Simulation summary

ordered V3Sn0.5Ge0.5 (Pm-3, cubic), Sb substituting for Sn, 1 in 4 / r2SCAN+SOC / ΔE_sub: -0.7 eV
AlCrS3 (Pnma, orthorhombic) / r²SCAN / vibrational free energy F_vib at T = 50 K: 51 meV atom⁻¹ / vibrational free energy F_vib at T = 100 K: 49 meV atom⁻¹ / vibrational free energy F_vib at T = 200 K: 39 meV atom⁻¹ / vibrational free energy F_vib at T = 298 K: 19 meV atom⁻¹ / vibrational free energy F_vib at T = 600 K: -80 meV atom⁻¹ / vibrational free energy F_vib at T = 1000 K: -269 meV atom⁻¹
Cu2RhSe4 (P2/m) / r²SCAN / average volume per atom: 19 Å3/atom
D019 WIr3, Fe substituting for Ir, 1 in 18 / MACE-MPA-0 (machine-learned potential) / ΔE_sub: 0.4 eV
arsenene on In2Se3-oct / r2SCAN+rVV10 with HSE06 band edges / conduction band offset ΔEc (positive if lower in In2Se3-oct): 1.614 eV
Pm2O3 (C2/m, monoclinic) / r²SCAN (remark: 4f levels left out) / energy above the convex hull: 11 meV atom⁻¹ / mass per unit volume: 7.31 g/cm^3 [measured: density = 7.354 g/cm³ (monoclinic)]
AsTeCl (P3m1), at 300 K / r2SCAN+rVV10 / median free path of the heat carriers: 16 nm / median group velocity of heat-carrying phonons: 2.0 km/s / median phonon scattering time for heat-carrying modes: 7.9 ps
LiAm(CN2)2 (P2_1/m, monoclinic) / HSE / computed lowest direct bandgap: 2.20 eV
YbIn3 (Pm-3m) / r2SCAN+D3 / formation energy per atom: -0.5 eV per atom
C2H2CuN3 (P-1) / r2SCAN+rVV10 / H 1s PDOS per atom integrated over occupied states: 0.6 / H 1s-band center vs. VBM (occupied states): -7.96 eV
CoNiAs (Pnma, orthorhombic), neutral Ni-on-As antisite, 24-atom cell, from the pure elements / GGA-PBEsol / defect formation energy: 2.5 eV
ZnCdSSe (Cm) / GGA-PBEsol / average volume per atom: 23 Å3/atom
Mg6MnFeO8 (P4/mmm, tetragonal) / r2SCAN+U / energy above the convex hull: 27 meV atom⁻¹ / mass per unit volume: 4.11 g/cm^3
CuGaSe1.5Te0.5 (I-42d, tetragonal), chemically disordered alloy / r2SCAN+rVV10 / alloy formation energy relative to the end members: 14.9 meV atom⁻¹ / regular solution parameter Ω: 0.159 eV per shared site / mass per unit volume: 5.74 g/cm^3 / volume in excess of the Vegard's law prediction: 0.1 %
MnRu4CuGa2 (P4/mmm) / PET-OMat-S (machine-learned potential) / second-order elastic constant C44: 140.3 GPa / Hill-averaged Poisson ratio: 0.312 / longitudinal sound speed in the polycrystalline material: 5.675 km/s / speed of sound (shear waves, polycrystal): 2.969 km/s / Debye temperature from elastic constants: 415.8 K
Cu3Nb2O8 (P-1) / r²SCAN / bulk modulus B: 62 GPa
Nb5MnAu4 (P4/mmm) / HSE / average volume per atom: 17 Å3/atom
CaAl2Ge2O8 (P-3, trigonal) / PBEsol+D3 / formation energy per atom: -2.5 eV per atom
ordered K0.5Na1.5PaSe3 (C2/m, monoclinic) / r2SCAN+rVV10 / total magnetic moment per atom: 0.0 Bohr magnetons per atom
SrRhAl4 (Pmma) / r²SCAN / mean net atomic charge of Sr from Bader analysis: 1.29 e / mean net atomic charge of Rh from Bader analysis: -4.52 e / mean net atomic charge of Al from Bader analysis: 0.81 e
niocalite (Ca7NbSi4O17F), vacant Ca site, site 2a at 0 0.12 0 / r2SCAN with HSE06 band edges / number of unpaired electrons (q = +1): 1 / number of unpaired electrons (q = 0): 0.00 / number of unpaired electrons (q = -1): 1 / number of unpaired electrons (q = -2): 0.00
RbIn2AcI6 (R3, rhombohedral) / r2SCAN+rVV10 / electric field gradient Vzz at Rb: 2.09 ×10²¹ V/m² / electric field gradient asymmetry η at the rubidium nucleus: 0.00 / magnitude of the Rb quadrupole coupling constant: 6.75 MHz / highest zero-field quadrupole resonance frequency of the Rb nuclei: 3.38 MHz / electric field gradient Vzz at Ac: -0.31 ×10²¹ V/m² / electric field gradient asymmetry η at the actinium nucleus: 0.00
Na5Gd4Si4O16F (I-4, tetragonal) / r²SCAN / largest on-site spin moment (sphere-integrated): 6.87 μB / average spin splitting in the highest 1 eV of occupied states: 0.015 eV / mean spin splitting ⟨ΔEs⟩ of the empty bands (lowest 1 eV): 0.002 eV / relative energy of the lowest-lying non-altermagnetic spin structure (lowest altermagnet taken as zero): 0.0 meV per magnetic atom
LaPd2Sb (R-3m) / r²SCAN / ħω_p: 4.44 eV / rms band velocity at the Fermi level: 6.97 ×10⁵ m/s / bulk resistivity × electron mean free path: 18.0 ×10⁻¹⁶ Ω m² / ωp,min: 3.34 eV / maximum plasma frequency: 4.90 eV / best-axis ρλ: 15.0 ×10⁻¹⁶ Ω m²